DFT results

Compound  Symmetry  Method  L*  CIELAB a*  CIE b*  CIELAB chroma C*
orthorhombic PdAgZn5  #74  r2SCAN  83  1  0.00  1